Simulation summary

compound, symmetry, functional, result
Ca2Au3Zn2, C2/m, r²SCAN, elastic constant (C44) 24.7 GPa; elastic constant (C55) 16.3 GPa; elastic constant (C66) 28.5 GPa; elastic constant (C15) -1.0 GPa; elastic constant (C25) -10.4 GPa; elastic constant (C35) 5.2 GPa
Ta2NiSe6, C2/m, r²SCAN+rVV10, elastic constant (C44) 16.1 GPa; elastic constant (C55) 13.3 GPa; elastic constant (C66) 9.1 GPa; elastic constant (C15) 4.1 GPa; elastic constant (C25) 2.0 GPa; elastic constant (C35) 12.1 GPa
Sn3Te2S2, C2/m, r²SCAN+rVV10, elastic constant (C46) 3.1 GPa
Ti5Bi, Cmmm, r²SCAN, elastic constant (C11) 128 GPa; elastic constant (C12) 76.3 GPa; elastic constant (C13) 100 GPa; elastic constant (C22) 164 GPa; elastic constant (C23) 72.7 GPa; elastic constant (C33) 121 GPa
Pt3CrO8, P63mc, r²SCAN, elastic constant (C11) 293 GPa; elastic constant (C12) 126 GPa; elastic constant (C13) 95.3 GPa; elastic constant (C33) 160 GPa; elastic constant (C44) 65.5 GPa
Pr3Si2S8Br, C2/c, r²SCAN, elastic constant (C46) -0.4 GPa
SnNb(PO4)2, C2/m, r²SCAN, elastic constant (C11) 97.0 GPa; elastic constant (C12) 55.9 GPa; elastic constant (C13) 37.5 GPa; elastic constant (C22) 174 GPa; elastic constant (C23) 79.7 GPa; elastic constant (C33) 106 GPa
TiTaW6, P4/mmm, r²SCAN, elastic constant (C11) 410 GPa; elastic constant (C12) 220 GPa; elastic constant (C13) 197 GPa; elastic constant (C33) 431 GPa; elastic constant (C44) 90.3 GPa; elastic constant (C66) 124 GPa
Zr2Pd2GaSb, I-42d, r²SCAN, elastic constant (C11) 192 GPa; elastic constant (C12) 101 GPa; elastic constant (C13) 99.9 GPa; elastic constant (C33) 189 GPa; elastic constant (C44) 68.5 GPa; elastic constant (C66) 68.5 GPa
BaIrO5, P-1, r²SCAN, elastic constant (C11) 88.5 GPa; elastic constant (C12) 50.6 GPa; elastic constant (C13) 44.2 GPa; elastic constant (C22) 84.4 GPa; elastic constant (C23) 47.2 GPa; elastic constant (C33) 123 GPa
FeV4O12, P1, r²SCAN+U, elastic constant (C24) 0.0 GPa; elastic constant (C25) 0.4 GPa; elastic constant (C26) 9.5 GPa; elastic constant (C34) 8.2 GPa; elastic constant (C35) 2.9 GPa; elastic constant (C36) 1.6 GPa
Ba2Ru2Ge2C, C2/m, r²SCAN, elastic constant (C11) 149 GPa; elastic constant (C12) 35.6 GPa; elastic constant (C13) 33.2 GPa; elastic constant (C22) 119 GPa; elastic constant (C23) 39.5 GPa; elastic constant (C33) 77.2 GPa